Calculated properties

Crystal  Symmetry  System  Theory  Remark  Result
monoclinic La3AlSn  C2/m, monoclinic  -  r²SCAN  -  nearest-neighbour spacing d(Al–Al) 2.72 Å; NN La–Al separation 3.21 Å; NN La–Sn separation 3.32 Å
cubic Sr8RuIr3  Pm-3m, cubic  -  r²SCAN  -  formation energy per atom 0.05 eV atom⁻¹
monoclinic Pb3Zr2TiO9  Cm, monoclinic  -  r²SCAN  -  calculated min. direct gap 3.39 eV; calculated SOC-corrected band gap 2.91 eV
orthorhombic Mn2VO5  Pnma, orthorhombic  (001)-oriented surface  r2SCAN+rVV10  -  work function Φ 5.23 eV
La3BiSe6  Cmc21  -  r2SCAN+rVV10  -  energy above the ground-state hull 58 meV per atom; energy of cohesion 4.96 eV atom⁻¹; D_calc 5.98 g/cm3; ΔEf with SOC -1.795 eV atom⁻¹
tetragonal W3Si4  I4/mmm, tetragonal  -  r²SCAN  -  formation energy per atom -0.27 eV atom⁻¹
monoclinic AmB4O8  C2/c, monoclinic  -  r2SCAN shifted to the HSE06 gap  -  zero-frequency electronic refractive index 2.18; optical permittivity ε_opt 4.73; refractive index at 589 nm 2.65; Δn(λ → ∞) 0.260; birefringence value (Δn) at λ = 589 nm 0.839; optical absorption edge at 1 μm⁻¹ (direct transitions only) 1.91 eV
triclinic C12H12Cl2N2O3  P-1, triclinic  -  r2SCAN+rVV10  -  energy above the ground-state hull 325 meV per atom; energy of cohesion 4.78 eV atom⁻¹; D_calc 1.61 g/cm3
Mg5In4Bi  P4/mmm  -  r²SCAN  -  ⟨V_Bader⟩(Mg) 8.5 Å^3; ⟨V_Bader⟩(In) 38.1 Å^3; ⟨V_Bader⟩(Bi) 42.7 Å^3
monoclinic Ca3Ge2As4  P2_1/c, monoclinic  holes  r2SCAN + spin-orbit coupling  The undoped crystal's own electrons and holes change the coefficient by 10 μV/K or more up to 10¹⁸ per cm³ at 900 K, and the second set's often at heavier doping and lower temperature too. Those values hang on the gap, and on giving electrons and holes the same relaxation time. r2SCAN usually makes a gap too narrow. In the DFT code and without spin-orbit coupling, HSE06 gives these bands a gap of 1.22 eV  maximum power factor divided by relaxation time at 600 K with a Seebeck coefficient magnitude of at least 100 μV/K 7.0 ×10¹⁰ W/(m K² s)
rhombohedral Ag5PdSn2  R3m, rhombohedral  -  r²SCAN  doubtful: it includes the strain energy of another functional's geometry  formation energy per atom -0.04 eV atom⁻¹
Ra2LaPO6  Fm-3m  -  PBEsol  -  G_VRH 72.86 GPa; Young's modulus (Voigt–Reuss–Hill average) 187.8 GPa; VRH Poisson's ratio 0.289; polycrystalline P-wave velocity 5.388 km s⁻¹; aggregate shear-wave velocity VS 2.936 km s⁻¹
triclinic LiWCl6  P1, triclinic  -  r2SCAN+U+rVV10  -  hole effective mass parallel to the layers 11 m0; m*_DOS,h 5.6 m0; valence-band effective DOS at 300 K 3.3e+20 cm^-3; E(VB) − E(VB−1) in the spin channel of the valence-band maximum 0.02 eV; absolute energy difference between the majority- and minority-spin VBMs 0.12 eV
LuUF6  Fm-3m  -  r2SCAN+U  -  E(VB) − E(VB−1) in the spin channel of the valence-band maximum 0.00 eV
tetragonal HfGeAs  P4/nmm, tetragonal  -  r²SCAN  -  plasma frequency 5.21 eV; rms band velocity at the Fermi level 7.84 ×10⁵ m/s; product of electrical resistivity ρ and carrier mean free path λ 15.3 ×10⁻¹⁶ Ω m²; min. plasma freq. 2.70 eV; maximum plasma frequency 6.09 eV; product of bulk resistivity and mean free path (ρ0λ) along the optimal axis 11.5 ×10⁻¹⁶ Ω m²
monoclinic Cu4ZnCdGe2S2Se6  Cm, monoclinic  under an applied pressure of 1.5 GPa  r²SCAN  -  calculated Eg^dir 0.307 eV
AgZn2AlTe4  I-42m  Al vacancy, in the growth that favours it most  r2SCAN+rVV10 with HSE06 band edges  further charges may be stable  formation energy (charge +3, Fermi level at VBM) 1.90 eV; formation energy (charge +2, Fermi level at VBM) 1.96 eV; formation energy (charge +1, Fermi level at VBM) 2.07 eV; formation energy (charge 0, Fermi level at VBM) 1.71 eV; formation energy (charge -1, Fermi level at VBM) 2.19 eV; formation energy (charge -2, Fermi level at VBM) 3.19 eV
Y4MgAl2  R-3m  -  r²SCAN  -  Néel transition temperature 40 K; magnetic transition temperature from mean-field theory (MFT) 117 K; Weiss temperature θW 114 K
Ag2MgSnTe4  I-42m  holes  HSE06 + spin-orbit coupling  -  maximum power factor divided by relaxation time at 600 K with a Seebeck coefficient magnitude of at least 100 μV/K 18 ×10¹⁰ W/(m K² s)
ScPtZn  Cmcm  -  r²SCAN  -  average phonon frequency of the Sc atoms 203 cm⁻¹; average phonon frequency of the Pt atoms 96 cm⁻¹; average phonon frequency of the Zn atoms 149 cm⁻¹
orthorhombic Ca5VN5  Pbcm, orthorhombic  evaluated at temperature T = 600 K  r²SCAN  -  cutoff frequency for 50% of the phonon heat transport in 100 nm grains 84 cm⁻¹; cutoff frequency for 90% of the phonon heat transport in 100 nm grains 287 cm⁻¹
Zr3NbPd2  P4/mmm  -  r²SCAN  -  volume 19.2 A^3/atom
triclinic barium hexafluoroarsenate  P-1, triclinic  -  r2SCAN+rVV10  -  hydrostatic pressure coefficient of the energy gap 26.1 meV/GPa; calculated V(dE_g/dV) -0.64 eV; calculated volume deformation potential of the minimum direct band gap -0.64 eV; K 24.6 GPa
L10 platinum manganese  -  -  PBE0  in its own antiferromagnetic order  magnetization M 0.00 μ_B/atom
trigonal Nb2Mo2CN3  P3m1, trigonal  -1.2% [0001] uniaxial strain  r²SCAN  -  calculated Eg 0.00 eV
trigonal lithium hexafluoromanganate(IV)  P-3m1, trigonal  -  r2SCAN+U and HSE06  -  static εr 7.3
cubic hafnium disulfide  Fd-3m, cubic  Nb-on-Hf substitution (Nb_Hf), at the allowed chemical potentials that minimize its formation energy  r2SCAN with HSE06 band edges  -  formation energy (charge +1, Fermi level at VBM) -0.41 eV; formation energy (charge 0, Fermi level at VBM) 0.68 eV; formation energy (charge -1, Fermi level at VBM) 2.05 eV; formation energy (charge -2, Fermi level at VBM) 3.82 eV
HgMnS2  C2/m  -  r²SCAN  -  maximum atomic magnetic moment μ_max 4.34 μB; magnetization 0.00 T; energetic preference for ferromagnetism over the lowest-lying alternative ordering -25 meV per magnetic atom
NaCu9  P4/nmm  -  r²SCAN  -  formation energy per atom 0.07 eV atom⁻¹
orthorhombic HfTi2N4  Cmcm, orthorhombic  electrons  HSE06 + spin-orbit coupling  -  thermoelectric power at 600 K and a carrier density of 1e+18 cm⁻³ -12 uV/K; thermoelectric power at 600 K and a carrier density of 1e+19 cm⁻³ -16 uV/K; thermoelectric power at 600 K and a carrier density of 1e+20 cm⁻³ -45 uV/K; thermoelectric power at 600 K and a carrier density of 1e+21 cm⁻³ -34 uV/K
bulk Janus 2H-molybdenum sulfide selenide  -  antisite S on the Mo sublattice (S_Mo)  HSE06  further charges may be stable  E(0/−) - E_VBM 0.81 eV; E_CBM - E(0/−) 0.55 eV
tetragonal Ag2BeSiS4  I-4, tetragonal  (110)-oriented surface, terminated by a half layer of AgBe, with S beneath, from the bulk band edges  r²SCAN  -  surface electron affinity 3.29 eV